formula, symmetry, system, functional, result, experiment
GdZrO₄, "P2₁/c, #14", -, DFT-r2SCAN, formation energy -3.33 eV per atom, -
Nb5VW2, I4/mmm, -, DFT-r2SCAN, states at the Fermi level per eV per atom of its element (Nb 4d) 0.84; states at the Fermi level per eV per atom of its element (V 3d) 1.22; states at the Fermi level per eV per atom of its element (W 5d) 0.88, -
InN, "F4̄3m, #216", "-4.5% biaxial strain parallel to (110), zero out-of-plane strain", DFT-HSE06, "calculated smallest direct gap 0.770 eV; energy relative to the unstrained cell 75.44 meV/atom; mean in-plane stress, positive in tension -18.65 GPa", "unstrained InN (zincblende, F-43m): band gap 0.61 eV (direct)"
namansilite (NaMnSi₂O₆), -, -, DFT-HSE06, sizes of the largest moments within atomic spheres (Mn) 3.33 μB, -